Calculated properties

* YVSe4 [I4_1/a]: vdW-DF volume of the conventional unit cell (Z = 4) 651.3 Å³, volume per atom 27.14 Å³
* In2TeSe [P6_3mc]: PET-MAD-S 1.6+D3(BJ) (machine-learned potential) volume of the conventional unit cell 258.6 Å³, number of formula units Z 2
* 15R-zinc sulfide [R3m]: MACE-MPA-0+D3(BJ) (machine-learned potential) volume of the conventional unit cell (hexagonal axes) 585.0 Å³, number of formula units Z 15
* wurtzite BAs [P63mc]: PBEsol volume of the conventional unit cell 54.34 Å³, number of atoms in the cell 4
* wurtzite gallium phosphide [P6_3mc]: LDA volume of the conventional unit cell 78.46 Å³, number of atoms in the cell 4, volume per atom 19.62 Å³
* NiSi2 (nickel disilicide) [Fm-3m]: r²SCAN volume of the conventional unit cell 155.9 Å³, number of atoms in the cell 12, volume per atom 12.99 Å³
* bcc indium: PBE+D3 volume of the conventional unit cell 54.20 Å³, number of atoms in the cell 2, volume per atom 27.10 Å³
* LiTaOsPb [F-43m]: SCAN volume of the conventional unit cell 255.6 Å³, number of atoms in the cell 16
* CaSc2ZrO6 [P2_1/c]: rigid-ion Morse (force field) volume of the conventional unit cell 255.5 Å³, number of atoms in the cell 20
* LiFe3CoSi5 [Cm]: r²SCAN volume of the conventional unit cell 206.2 Å³, number of atoms in the cell 20
* Sr7CaSn8O24 [Pm-3m]: PBE volume of the conventional unit cell 553.8 Å³, number of formula units Z 1, volume per atom 13.85 Å³
* Sr2PdSb3 [Pmm2]: r2SCAN+rVV10 volume of the conventional unit cell (6 atoms) 180.2 Å³
* Cu2PI [R-3m]: PBEsol volume of the conventional unit cell (hexagonal axes) 208.6 Å³, number of atoms in the cell 12
* Mg2SnGe2O8 [C2/m]: PBEsol volume of the conventional unit cell (26 atoms) 286.1 Å³
* Ru2Co3Ni3 [P-4m2]: PET-OMat-S (machine-learned potential) volume of the conventional unit cell (Z = 1) 93.40 Å³
* ZnGa4As4S [R3m]: r²SCAN volume of the conventional unit cell (hexagonal axes) 665.9 Å³, number of atoms in the cell 30
* trigonal barium disilicide [P-3m1]: PBEsol volume of the conventional unit cell 73.32 Å³, number of formula units Z 1
* TaV3Rh4 [I4/mmm]: r²SCAN volume of the conventional unit cell 224.0 Å³, number of atoms in the cell 16
* Rb3Ni2Se4 [C2]: r²SCAN volume of the conventional unit cell 555.8 Å³, number of atoms in the cell 18
* Ba2ZrPbO6 [P4/mmm]: r²SCAN volume of the conventional unit cell (Z = 1) 152.8 Å³
* BaSc2Zr2Sb2S [I4/mmm]: r²SCAN volume of the conventional unit cell (16 atoms) 405.3 Å³
* La3ScO6 [R3]: HSE06 volume of the conventional unit cell (hexagonal axes) 470.5 Å³, number of formula units Z 3
* CaPtN [P4_2/mmc]: HSE06 volume of the conventional unit cell (6 atoms) 101.4 Å³
* Sr3Hg2P4 [C2/m]: PET-MAD-S 1.6 (machine-learned potential) volume of the conventional unit cell 445.0 Å³, number of atoms in the cell 18, volume per atom 24.72 Å³